Computed values

Cd4MgTe5 (space group I-4m2, #119) by BEEF-vdW → volume of the conventional unit cell (20 atoms) 735.5 Å³
CGa2O (space group P-4m2, #115) by PET-OMat-S (machine-learned potential) → volume of the conventional unit cell 50.19 Å³, number of formula units Z 1
Mn5Os4Re (space group Cmmm, #65) by r²SCAN → volume of the conventional unit cell 269.8 Å³, number of atoms in the cell 20
W4CuGa (space group I422) by r2SCAN-L → volume of the conventional unit cell 179.7 Å³, number of atoms in the cell 12